First-principles data

## MnPbGe2Cl8 (space group P-1)
r²SCAN+U+rVV10 shifted to the HSE06 gap results
direct absorption onset at α = 1 μm⁻¹: 4.18 eV
calculated offset of the absorption onset above the band gap: 0.07 eV
direct absorption onset at α = 10 μm⁻¹: 4.44 eV
optical absorption coefficient for vertical transitions at a wavelength of 589 nm: 0.00 per μm
theoretical maximum power conversion efficiency of a 0.5 μm thick solar cell from direct absorption: 0.0 %

## Sn4Co8Y3 (space group P6_3mc)
r2SCAN results
fractional change in magnetic moment per fractional change in volume: 1.19
K: 113 GPa

## ZrHf3O8 (space group P1)
r²SCAN shifted to the HSE06 gap results
direct absorption onset at α = 1 μm⁻¹: 6.13 eV
calculated offset of the absorption onset above the band gap: 0.35 eV
direct absorption onset at α = 10 μm⁻¹: 6.40 eV
optical absorption coefficient for vertical transitions at a wavelength of 589 nm: 0.00 per μm
theoretical maximum power conversion efficiency of a 0.5 μm thick solar cell from direct absorption: 0.0 %

## Al5Zn7 (space group C2/m)
r2SCAN results
interband imaginary permittivity ε″ at 0.5 eV: 202
interband imaginary permittivity ε″ at 0.75 eV: 133
interband imaginary permittivity ε″ at 1 eV: 97
interband imaginary permittivity ε″ at 1.25 eV: 71
interband imaginary permittivity ε″ at 1.5 eV: 49
interband imaginary permittivity ε″ at 2 eV: 25

## RhBi on Si(001)
r2SCAN results
interfacial energy: -0.51 J m⁻²

## Ca4Sr5 (space group I4/mmm)
r2SCAN results
Drude plasma energy ħΩ_p: 3.05 eV
rms band velocity at the Fermi level: 4.24 ×10⁵ m/s
resistivity–mean free path product (ρλ): 24.7 ×10⁻¹⁶ Ω m²
minimum unscreened plasma frequency: 3.00 eV
highest plasma frequency ω_p in any direction: 3.15 eV
resistivity × MFP along the best axis: 23.5 ×10⁻¹⁶ Ω m²

## Cs2NbSeCl5 (space group I4mm), (100) surface, 10.9 Å film
r2SCAN results
surface energy: 0.11 J m⁻²

## InBiPbCl6 (space group P-31c)
r²SCAN+rVV10 results
ΔE(VB1–VB2): 0.47 eV

## CsMg4SbP2 (space group P4/mmm)
r²SCAN+rVV10 results
E_hull: 77 meV per atom
cohesive energy of the solid: 2.96 eV per atom
mass density: 3.15 g/cm^3
formation energy per atom including spin-orbit coupling: -0.714 eV per atom

## WV (space group P4/nmm)
PBEsol results
E_f: -0.07 eV per atom

## Pd9Zr2Y (space group P4/mmm)
r2SCAN results
remark: metallic, and in good metals electrons carry most of the heat
B/G: 2.06
longitudinal sound velocity: 5.15 km s⁻¹
transverse acoustic velocity: 2.80 km s⁻¹
Debye-averaged speed of sound: 3.12 km s⁻¹
Θ_D: 366 K
minimum lattice thermal conductivity κ_min: 0.93 W/(m K)

## rutile tin dioxide, Al dopant on a Sn site paired with a Sb dopant on a Sn site
HSE06 results
ε(1+/0) − E_v: 0.45 eV
E_c − ε(1+/0): 2.40 eV

## PdSr2F6 (space group Cmce), absolute temperature 300 K
r2SCAN results
cutoff frequency for 50% of the phonon heat transport in 100 nm grains: 54 cm^-1
cutoff frequency for 90% of the phonon heat transport in 100 nm grains: 176 cm^-1

## FeNiTe (space group P-3m1)
r²SCAN+rVV10 results
elastic tensor component C11: 160 GPa
elastic tensor component C12: 75.7 GPa
elastic tensor component C13: 18.0 GPa
elastic tensor component C33: 52.7 GPa
elastic tensor component C44: 17.6 GPa
elastic tensor component C14: 11.4 GPa

## LaMgIrO6 (space group P312)
r2SCAN results
ħω_p (intraband, unscreened): 1.16 eV
smallest principal Drude plasma energy ħω_p: 1.03 eV
ħω of the lowest plasmon: 0.77 eV
width Δ(ħω) of the transparency band above the plasmon: 0.36 eV
solar absorptance α_s (opaque): 69 %
light transmittance τ_v of a 10 nm layer: 40 %

## CuPd3Am4 (space group Pmm2)
r2SCAN results
μ_0M_s: 1.74 T
Fermi-level spin polarization: 44 %